Ra2Pt2Hg (Immm) by r2SCAN -> D_calc 11.99 g cm⁻³, decomposition energy ΔEd (compound minus competing phases) 76 meV atom⁻¹, cohesion energy 3.57 eV atom⁻¹, N(EF) 0.58 per eV per atom
Na6H(CN2)2F (P-3m1) by HSE06 -> calculated direct gap Eg^dir 4.70 eV, D_calc 2.05 g cm⁻³, decomposition energy ΔEd (compound minus competing phases) 59 meV atom⁻¹
Mg3ScB8 (P6/mmm) by PBEsol -> C44 92.90 GPa, highest Γ-point phonon frequency of the simulation cell 806.8 cm⁻¹, mixing enthalpy with respect to P6/mmm MgB2 and P6/mmm ScB2 -10.17 meV atom⁻¹, νH 0.161, aggregate compressional wave velocity VP 11.00 km/s, transverse acoustic velocity vT in polycrystalline form 6.988 km/s
In2GaN3 (P-3m1) by PBEsol -> a 3.189 Å, unit-cell edge length c 7.842 Å, D_calc 8.206 g cm⁻³, mean NN distance 2.234 Å
Ti4Tc (I4/m) by r2SCAN -> ω_log (r2SCAN) 19.7 meV, r2SCAN London penetration depth λL in the clean limit 69 nm, clean-limit coherence length (r2SCAN) 22 nm, superconducting gap variation over the Fermi surface (r2SCAN) 36 %, r2SCAN-calculated λ × mean-squared phonon energy 393 meV², μ₀H_c(0 K) 166 mT
NaLiSiH6 (P-31c) by r2SCAN -> heat of formation -0.17 eV atom⁻¹
Cs3Co2O5 (Cm) by r2SCAN+U (remark: the magnetic order is undecided) -> maximum local moment m_max 2.87 μ_B, saturation magnetization 0.05 T, E(lowest non-FM order) − E(FM) -290 meV per magnetic atom
SrPd2Hg (P63/mmc), spin-restricted by r2SCAN -> heat of formation -0.55 eV atom⁻¹